Calculated properties

r2SCAN gives V6Rh12Zn [R-3] a resistivity times mean free path along worst axis of 23.1 ×10⁻¹⁶ Ω m².

r2SCAN predicts that half-Heusler ZrCoAs has a distance to the next valence band of 0.00 eV.

r2SCAN predicts that tetragonal Ca4YIn5 [P4/mmm] has a volume of 28 Å³/atom.

HSE06 predicts that tetragonal RaMgSi [P4/nmm] has a computed band gap of 0.0 eV.

r2SCAN predicts that a (100)-oriented surface of orthorhombic Gd3Pd4Zn4 [Immm] has a work function of 3.7 eV.

r2SCAN gives NiAuS2 [R-3m] a quadrupole coupling size (S) of 2.66 MHz and a highest NQR line (S) of 1.33 MHz.

r2SCAN with HSE06 band edges predicts that Ir on Si's site in β-Si3N4 [P63/m] has an emission width at 300 K (hole capture at charge -1) of 0.63 eV.

r2SCAN gives tetragonal ScRh2Zn [P4/mmm] an electrons per atom (filled shells, Sc 3d) of 1.8, a band centre from the Fermi level (filled shells, Sc 3d) of -2.34 eV, an electrons per atom (filled shells, Rh 4d) of 8.6, a band centre from the Fermi level (filled shells, Rh 4d) of -2.27 eV, an electrons per atom (filled shells, Zn 3d) of 10 and a band centre from the Fermi level (filled shells, Zn 3d) of -6.88 eV.

PBEsol+DMFT gives a vanadium substitutional on Zr in orthorhombic Zr2N2O [Immm] (+3% biaxial strain in the (100) plane (indexed on the ordered cell), 25% V doping) a largest lasting moment of a d shell in the paramagnet of 0.975 μB and a largest instantaneous moment of a d shell of 1.646 μB.

PBEsol+D3 predicts that trigonal Cd6S2SeTe3 [P3m1] (remark: doubtful: it includes the strain energy of another functional's geometry) has a formation energy of -0.4 eV/atom.

r2SCAN predicts that Sc6Mg2Fe [Amm2] has an electrons per atom (filled shells, Sc 3d) of 1.9, a band centre from the Fermi level (filled shells, Sc 3d) of -1.00 eV, an electrons per atom (filled shells, Fe 3d) of 6.9 and a band centre from the Fermi level (filled shells, Fe 3d) of -1.91 eV.

r2SCAN predicts that tetragonal YCo2SiP [I4mm] has an interband ε2 (0.5 eV) of 36, an interband ε2 (0.75 eV) of 35, an interband ε2 (1 eV) of 22, an interband ε2 (1.25 eV) of 14, an interband ε2 (1.5 eV) of 14 and an interband ε2 (2 eV) of 11.